cubic NiSe2 | BLYP | spin moment of nickel 0.56 μB
nickelphosphide (Ni3P) | HSE06 | spin moment of nickel 0.82 μB